1. Sr6SnO8 (Fm-3m, No. 225), V_{Sn}: r2SCAN with HSE06 band edges (+/3+) charge transition level above the VBM 0.92 eV, (+/3+) charge transition level below the CBM 3.04 eV, (2−/−) charge transition level above the VBM 1.55 eV, (2−/−) charge transition level below the CBM 2.42 eV, (4−/3−) charge transition level above the VBM 2.75 eV, (4−/3−) charge transition level below the CBM 1.22 eV
2. Ruddlesden–Popper Sr3Ti2O7 (I4/mmm), interstitial Sr: r2SCAN with HSE06 band edges (remark: further charges may be stable) (+/2+) charge transition level above the VBM 3.43 eV, (+/2+) charge transition level below the CBM 0.00 eV, (0/+) charge transition level above the VBM 3.44 eV, (0/+) charge transition level below the CBM 0.00 eV
3. ordered W0.5Mo0.5S2 (P-3m1, No. 164), S_{Mo}: HSE (remark: further charges may be stable) (−/0) charge transition level above the VBM 0.75 eV, (−/0) charge transition level below the CBM 0.59 eV
4. RbBiCr4O14 (P2_1/c, No. 14), Bi_{i}: HSE (remark: further charges may be stable) (+/2+) charge transition level above the VBM 1.49 eV, (+/2+) charge transition level below the CBM 1.94 eV, (0/+) charge transition level above the VBM 2.62 eV, (0/+) charge transition level below the CBM 0.80 eV
5. Na3As (P6_3/mmc, No. 194), Na_{i}: DD-RSH-CAM (0/+) charge transition level above the VBM 1.07 eV, (0/+) charge transition level below the CBM 0.00 eV
6. alpha-Al2O3 (R-3c), C on Al's site next to Mg on Al's site: r²SCAN (remark: C_Al–Mg_Al(-4) has rearranged away from the named sites; the host may rearrange around C_Al–Mg_Al(-4); C_Al–Mg_Al(-4) may not be converged) (4−/2−) charge transition level above the VBM 5.59 eV
7. NZP-type BaZr4(PO4)6, Zr_{Ba}: HSE (+/2+) charge transition level above the VBM 3.42 eV, (+/2+) charge transition level below the CBM 3.01 eV, (0/+) charge transition level above the VBM 4.41 eV, (0/+) charge transition level below the CBM 2.02 eV
8. BaS2 (C2/c), S vacancy: DD-RSH-CAM (4−/0) charge transition level above the VBM 2.54 eV, (4−/0) charge transition level below the CBM 0.93 eV
9. Cu4Zr7S16 (R3m), F on S's site, site 9b at 0.17 0.83 0.26: r2SCAN with HSE06 band edges (0/+) charge transition level above the VBM 1.08 eV, (0/+) charge transition level below the CBM 0.01 eV
10. cubic Ba2YTaO6, V_{O}: HSE (remark: further charges may be stable; The perfect crystal gains by a distortion that a defect or a carrier set off in another calculation, so it is probably unstable at 0 K, and these numbers are for the undistorted form) (+/2+) charge transition level above the VBM 3.35 eV, (+/2+) charge transition level below the CBM 1.61 eV, (0/+) charge transition level above the VBM 4.16 eV, (0/+) charge transition level below the CBM 0.80 eV
11. K7BaY2B15O30 (R32), Be on B's site, site 9d at 0.75 0 0: r2SCAN with HSE06 band edges (remark: further charges may be stable) (−/0) charge transition level above the VBM 2.42 eV, (−/0) charge transition level below the CBM 3.75 eV
12. ordered Hf0.5Zr0.5O2 (Pc, No. 7), H_{i}–V_{Hf} center, ordered alloy: PBE0 (remark: v_Hf–H_i(-5) may not be converged) (5−/3−) charge transition level above the VBM 5.44 eV